## ZrBi2Sb [Cmc21]
MACE-MPA-0 (machine-learned potential) results
volume of the conventional unit cell: 430.8 Å³
number of formula units Z: 4

## TaCo2Al [P4/mmm]
DFT-PBEsol results
volume of the conventional unit cell (4 atoms): 49.87 Å³

## HoCuIn [P-62m]
DFT (r2SCAN) results
volume of the conventional unit cell (Z = 3): 184.2 Å³

## MgCd4O5 [R-3m]
r2SCAN+rVV10 results
volume of the conventional unit cell (hexagonal axes, 60 atoms): 730.2 Å³
volume per atom: 12.17 Å³

## Y2PdS [Cmcm]
DFT (r2SCAN) results
volume of the conventional unit cell (Z = 4): 352.0 Å³

## Y2Pt3PdGa2 [P3m1]
DFT-PBEsol results
volume of the conventional unit cell (Z = 1): 145.9 Å³
volume per atom: 18.24 Å³

## Ag3GaP2O8 [C2/m]
DFT (r2SCAN) results
volume of the conventional unit cell (Z = 2): 330.6 Å³

## ordered Ta0.25Nb0.75P [C2]
DFT-PBEsol results
volume of the conventional unit cell: 248.5 Å³
number of atoms in the cell: 16

## α-sodium trioxovanadate(V)
DFT-PBEsol results
volume of the conventional unit cell: 563.3 Å³
number of formula units Z: 8
volume per atom: 14.08 Å³

## BaMn2As2 (barium manganese arsenide) [I4/mmm]
DFT-PBEsol results
volume of the conventional unit cell: 209.3 Å³
number of formula units Z: 2

## Pd2Mg3 [P-3m1]
WC results
volume of the conventional unit cell: 92.70 Å³
number of atoms in the cell: 5

## Sc2InN3 [Immm]
PET-MAD-S 1.6 (machine-learned potential) results
volume of the conventional unit cell: 141.2 Å³
number of formula units Z: 2